Calculated properties

formula & symmetry & theory & result \\
\hline
Hf2PdSb3 & P-4m2 & DFT-r2SCAN & unit cell volume 132.6 Å³; number of formula units Z 1; volume per atom 22.10 Å³ \\
Ti3RhCo2Ir6 & P2/m & DFT-r2SCAN & unit cell volume (Z = 1) 163.2 Å³ \\
Pd12Au3Sb & Im-3m & DFT-r2SCAN & unit-cell volume 500.5 Å³; number of atoms in the cell 32; volume per atom 15.64 Å³ \\
Fe5Si & P4/mmm & DFT-r2SCAN & cell volume V 69.18 Å³; number of atoms in the cell 6 \\
C12H9NOS2 & P2_1/c & r2SCAN+D3(BJ) & conventional cell volume (100 atoms) 1072 Å³; volume per atom 10.72 Å³ \\
MgAl2S2Se2 & P1 & DFT-r2SCAN & unit cell volume 167.0 Å³; number of formula units Z 1 \\
SrLaCuSi3 & Fmmm & DFT-r2SCAN & unit cell volume 1056 Å³; number of atoms in the cell 48; volume per atom 21.99 Å³ \\
GeSi3 & P3m1 & DFT-PBEsol & unit cell volume 247.4 Å³; number of formula units Z 3 \\
Zr8CN7 & Fm-3m & DFT-PBE & unit-cell volume (Z = 4) 784.7 Å³; volume per atom 12.26 Å³ \\
LuSI & P4_2/mmc & DFT-PBE & volume of the unit cell (Z = 4) 385.2 Å³; volume per atom 32.10 Å³ \\
PON & Pnma & DFT-r2SCAN & cell volume V (Z = 8) 210.7 Å³ \\
CrCoNiRh & Pmmm & DFT-r2SCAN & volume of the unit cell 48.52 Å³; number of formula units Z 1 \\
cadmium germanium nitride & I-42d & DFT-PBEsol & unit-cell volume (16 atoms) 208.4 Å³ \\
Fe7Pd & Im-3m & DFT-r2SCAN & unit cell volume 196.8 Å³; number of atoms in the cell 16; volume per atom 12.30 Å³ \\
Hg3ZnSe3Te & R3m & optPBE-vdW & unit cell volume (hexagonal axes) 738.5 Å³; number of formula units Z 3 \\
LaRhAl & Pnma & DFT-r2SCAN & volume of the conventional unit cell (Z = 4) 251.4 Å³ \\
Ca7Ru16VO48 & P-31m & DFT-r2SCAN & unit cell volume (72 atoms) 884.9 Å³ \\
CuAgPbTe3 & P1 & DFT-r2SCAN & unit cell volume 192.8 Å³; number of formula units Z 1 \\
HoCo6Ga6 & Immm & DFT-PBE & cell volume V 355.2 Å³; number of formula units Z 2 \\
ScOs2 & Fd-3m & DFT (LDA) & unit cell volume 384.3 Å³; number of formula units Z 8 \\
Cd2HgZnTe4 & P-4m2 & DFT-PBEsol & volume of the conventional unit cell 261.4 Å³; number of formula units Z 1 \\
CdHg3Zn2Se6 & Cm & DFT-r2SCAN & cell volume V 649.4 Å³; number of formula units Z 2; volume per atom 27.06 Å³ \\
CsCaBi & P4/nmm & r2SCAN+rVV10 & volume of the unit cell 266.6 Å³; number of formula units Z 2; volume per atom 44.43 Å³ \\
CaNiF6 & R-3 & PET-OMAD-S (machine-learned potential) & unit cell volume (hexagonal axes, 24 atoms) 311.7 Å³ \\